DFT results

* Mn4Ni4Pt5 (I4/m): DFT-r2SCAN total spin moment 0.00 μB/formula unit
* Al2Mo (Immm): DFT-r2SCAN total spin moment 0.00 μB/formula unit
* Br6MoTl (Fm-3m): DFT-PBEsol (remark: another spin order may be lower) total spin moment 1.00 μB/formula unit
* Gd2O9Y4 (C2/m): DFT-PBE total spin moment 0.00 μB/formula unit